Computed values

r2SCAN meta-GGA predicts that Hf2Ni on AlGaN2(000-1) has an interface energy E_int of -1.25 J/m².
r2SCAN meta-GGA gives Y2In deposited on AlGaN2(10-10) an interface energy E_int of -0.50 J/m².